Calculated properties

lanthanum indium zirconium telluride La3In3ZrTe8 [R-3m, rhombohedral], same cell size and shape as Y3In3ZrTe8 by r2SCAN → calculated band gap E_g 0.00 eV
KAg2PSeS3 [Cm, monoclinic] by HSE06 → calculated band gap E_g 2.01 eV
titanium cadmium zinc boride Ti4Cd3ZnB7 [P-3m1, trigonal] by r2SCAN → calculated band gap E_g 0.00 eV
Ca3SiSe5 [P-1, triclinic] by r2SCAN → calculated band gap E_g 1.99 eV
C20H10N2 [P-1, triclinic], at p = 1.5 GPa by DD-RSH-CAM → calculated band gap E_g 1.92 eV
Hf2CSb [P6_3/mmc, hexagonal] by HISS → calculated band gap E_g 0.00 eV
intermetallic Sr3MgRh3 [Cmcm, orthorhombic] by r2SCAN → calculated band gap E_g 0.00 eV
Ti3GaN [Pm-3m] by HISS → calculated band gap E_g 0.00 eV